DFT results

According to r2SCAN, Ti2RuRhCo2Al2 in P-4m2, #115 (remark: another spin order may be lower) has a net magnetic moment per f.u. of 1.00 Bohr magnetons.
At the r²SCAN+D4 level, LiAl(CN2)2 in I-42d shows a net magnetic moment per f.u. of 0.00 Bohr magnetons.
At the r²SCAN+rVV10 level, HgZn2Be7Te10 in C2 shows a net magnetic moment per f.u. of 0.00 Bohr magnetons.
At the PBE+U level, CsMn2F7 in Cmmm, #65 shows a net magnetic moment per f.u. of 0.00 Bohr magnetons.
According to r²SCAN+rVV10, Y3AlC3 in Pmma, #51 has a net magnetic moment per f.u. of 0.00 Bohr magnetons.
At the r2SCAN level, Sr2RuH6 in Fm-3m, #225 shows a net magnetic moment per f.u. of 0.00 Bohr magnetons.
At the B3LYP level, Pb2SiO4 in P21/c shows a net magnetic moment per f.u. of 0.00 Bohr magnetons.
At the r2SCAN level, KAcRhO3 in C2/m, #12 shows a net magnetic moment per f.u. of 0.00 Bohr magnetons.
According to PBEsol, VIn2Ga2 in Fmmm, #69 (remark: another spin order may be lower) has a net magnetic moment per f.u. of 0.63 Bohr magnetons.
According to r²SCAN+rVV10, LiNpSnCl6 in P-31c, #163 has a net magnetic moment per f.u. of 4.00 Bohr magnetons.
According to r²SCAN+rVV10, alpha-quartz GeO2 has a net magnetic moment per f.u. of 0.00 Bohr magnetons.
According to r2SCAN, VGa4 in Im-3m, #229 has a net magnetic moment per f.u. of 0.84 Bohr magnetons.
According to PBE+U, KLi2MnO3 in Cmcm, #63 has a net magnetic moment per f.u. of 0.00 Bohr magnetons.
According to r²SCAN+rVV10, Tl2Ge3S4 in P-3m1 has a net magnetic moment per f.u. of 0.00 Bohr magnetons.
According to r2SCAN, Cd2InO2(BO3) in Pbam, #55 has a net magnetic moment per f.u. of 0.00 Bohr magnetons.
According to r2SCAN, Cu2Al2Ge in P-3m1 has a net magnetic moment per f.u. of 0.00 Bohr magnetons.
According to r2SCAN, CrWO4 in P2/c, #13 has a net magnetic moment per f.u. of 4.00 Bohr magnetons.
At the r²SCAN+U+rVV10 level, ZrVI6 in P-31m, #162 shows a net magnetic moment per f.u. of 0.00 Bohr magnetons.
According to r2SCAN, Zr2Fe3Al in P63/mmc, #194 has a net magnetic moment per f.u. of 0.00 Bohr magnetons.
At the r²SCAN+rVV10 level, Tl3In3SiS8 in Cc shows a net magnetic moment per f.u. of 0.00 Bohr magnetons.
According to mBEEF, LaMnTiSn2 in I-4m2, #119 (remark: doubtful; another spin order may be lower) has a net magnetic moment per f.u. of 1.89 Bohr magnetons.
At the r²SCAN+U level, Ca3Mn2Si4O14 in C2/c (remark: the magnetic order is undecided) shows a net magnetic moment per f.u. of 8.00 Bohr magnetons.
According to r²SCAN+rVV10, BaCdO2 in P3121, #152 has a net magnetic moment per f.u. of 0.00 Bohr magnetons.
According to PBE, Fe2CoPd in P4/mmm, #123 (remark: another spin order may be lower) has a net magnetic moment per f.u. of 7.58 Bohr magnetons.
According to PBE0, KLa3Lu2Ti2O12 in Pn-3, #201 has a net magnetic moment per f.u. of 0.00 Bohr magnetons.
At the HSE06 level, RbSbO2 in C2/c, #15 shows a net magnetic moment per f.u. of 0.00 Bohr magnetons.
At the CAM-B3LYP level, Ni2CuAgC8N8 in Amm2 shows a net magnetic moment per f.u. of 0.00 Bohr magnetons.
At the r2SCAN level, Co2(PO4)F in I41/amd, #141 shows a net magnetic moment per f.u. of 0.00 Bohr magnetons.
According to HSE06, Ge3Si3AsN7 in P31c has a net magnetic moment per f.u. of 0.00 Bohr magnetons.
According to HSE06, KNaTa2O6 in R3m has a net magnetic moment per f.u. of 0.00 Bohr magnetons.
According to r²SCAN+rVV10, CsTlTeS2 in Cmc21 has a net magnetic moment per f.u. of 0.00 Bohr magnetons.
According to r²SCAN+rVV10, Nb2PdSn in Immm, #71 has a net magnetic moment per f.u. of 0.00 Bohr magnetons.